Computed values

r2SCAN predicts that Ni6SiB2 (Immm) has a NN B–B separation of 1.83 Å, a closest Ni–B contact distance of 2.01 Å and a closest Ni–Si contact distance of 2.25 Å.
r2SCAN gives Sr2NiIr3Sn4 (P-4m2) a closest Ir–Sn contact distance of 2.61 Å, a closest Ni–Sn contact distance of 2.61 Å and a closest Sr–Ni contact distance of 3.45 Å.
r2SCAN gives Mg2TiRh4In (P4/mmm) a closest Mg–Rh contact distance of 2.65 Å, a closest Ti–Rh contact distance of 2.65 Å and a closest Rh–In contact distance of 2.73 Å.
r2SCAN gives MgHfIrGa (F-43m) a closest Hf–Ir contact distance of 2.79 Å, a closest Mg–Ga contact distance of 2.79 Å and a closest Mg–Ir contact distance of 2.79 Å.
r²SCAN+rVV10 gives BaAg2SiTe3Se (P1) a closest Si–Se contact distance of 2.28 Å, a closest Si–Te contact distance of 2.51 Å, a closest Ag–Se contact distance of 2.65 Å, a closest Ag–Te contact distance of 2.71 Å and a closest Ba–Se contact distance of 3.47 Å.
r2SCAN gives IrAsP (P21/c) a closest Ir–P contact distance of 2.32 Å and a closest As–P contact distance of 2.35 Å.
r2SCAN gives Sc6As3P2Te (C2/m) a closest Sc–As contact distance of 2.64 Å, a closest Sc–P contact distance of 2.66 Å and a closest Sc–Te contact distance of 2.87 Å.
r2SCAN gives Nb5C2 (C2/c) a closest Nb–C contact distance of 2.17 Å.
r²SCAN+U predicts that AcCrOsO6 (P312) has a closest Os–O contact distance of 1.92 Å, a closest Cr–O contact distance of 1.97 Å and a closest Ac–O contact distance of 2.53 Å.
r2SCAN predicts that PuP2IO8 (C2/m) has a closest P–O contact distance of 1.52 Å, a closest I–O contact distance of 2.08 Å and a closest Pu–O contact distance of 2.22 Å.
r2SCAN predicts that YIrP (I41md) has a closest Ir–P contact distance of 2.33 Å and a closest Y–P contact distance of 3.01 Å.
r2SCAN gives Mg2RuGa (P63/mmc) a closest Ru–Ga contact distance of 2.50 Å and a closest Mg–Ru contact distance of 2.86 Å.
r2SCAN gives LuCu2O4 (I41/a) a closest Cu–O contact distance of 1.87 Å and a closest Lu–O contact distance of 2.32 Å.
r²SCAN+rVV10 predicts that Mg3InBi (P-1) has a closest Mg–Bi contact distance of 3.00 Å and a closest Mg–In contact distance of 3.04 Å.
r²SCAN+rVV10 predicts that C10H5N3O2 (Pna21) has a closest C–H contact distance of 1.08 Å, a closest C–N contact distance of 1.16 Å, a closest O–N contact distance of 1.22 Å and a NN C–C separation of 1.37 Å.
r2SCAN predicts that BaSr2LaRh (P4/mmm) has a closest La–Rh contact distance of 2.73 Å, a closest Sr–Rh contact distance of 3.13 Å and a closest Ba–Sr contact distance of 4.15 Å.
r2SCAN gives Ba8RhCuAu2 (P2/m) a closest Ba–Rh contact distance of 3.08 Å, a closest Ba–Au contact distance of 3.25 Å and a closest Ba–Cu contact distance of 3.25 Å.
r2SCAN predicts that CaNi2Cu (R-3m) has a closest Ni–Cu contact distance of 2.44 Å, a closest Ca–Ni contact distance of 2.86 Å and a closest Ca–Cu contact distance of 2.88 Å.
r2SCAN predicts that CaLa2ZrO6 (R-3) has a closest Zr–O contact distance of 2.10 Å, a closest Ca–O contact distance of 2.32 Å and a closest La–O contact distance of 2.35 Å.
r²SCAN+rVV10 predicts that PaICl6 (P-1) has a closest Pa–Cl contact distance of 2.50 Å and a closest I–Cl contact distance of 2.56 Å.
r2SCAN predicts that Rh2MoAl (P4/mmm) has a closest Rh–Al contact distance of 2.56 Å and a closest Rh–Mo contact distance of 2.74 Å.
r²SCAN+rVV10 gives TiSn6F16 (C2/c) a closest Ti–F contact distance of 1.86 Å and a closest Sn–F contact distance of 2.07 Å.
r²SCAN+rVV10 predicts that C4H4ClNOS (P21/c) has a closest C–H contact distance of 1.08 Å, a closest C–O contact distance of 1.24 Å, a NN C–C separation of 1.35 Å, a closest C–N contact distance of 1.39 Å, a closest N–S contact distance of 1.69 Å and a closest C–Cl contact distance of 1.70 Å.
r2SCAN predicts that CsInF4 (Pbcm) has a closest In–F contact distance of 2.01 Å and a closest Cs–F contact distance of 2.97 Å.
r2SCAN gives Mn4Pt15Sn (P4/mmm) a closest Mn–Pt contact distance of 2.76 Å, a NN Pt–Pt separation of 2.76 Å and a closest Pt–Sn contact distance of 2.78 Å.
r2SCAN gives Mo2RhIr (Pmm2) a closest Mo–Rh contact distance of 2.70 Å and a closest Mo–Ir contact distance of 2.71 Å.
r2SCAN predicts that Ba3Sr7 (Amm2) has a NN Sr–Sr separation of 4.31 Å and a closest Ba–Sr contact distance of 4.35 Å.
r²SCAN+rVV10 gives Cs7Co4Se8 (C2/c) a closest Co–Se contact distance of 2.32 Å and a closest Cs–Se contact distance of 3.52 Å.
r²SCAN+U gives Ba2BiCu3O6 (P4/mmm) a closest Cu–O contact distance of 1.81 Å, a closest Bi–O contact distance of 2.49 Å and a closest Ba–O contact distance of 2.80 Å.
r2SCAN gives V12FeSi3 (Pmmm) a NN V–V separation of 2.20 Å, a closest V–Fe contact distance of 2.58 Å and a closest V–Si contact distance of 2.58 Å.
r2SCAN gives ScPd5Sn (P4/mmm) a closest Pd–Sn contact distance of 2.66 Å, a NN Pd–Pd separation of 2.81 Å and a closest Sc–Pd contact distance of 2.81 Å.
r2SCAN predicts that NdCuMgSe3 (P21/m) has a closest Cu–Se contact distance of 2.46 Å, a closest Mg–Se contact distance of 2.66 Å and a closest Nd–Se contact distance of 2.97 Å.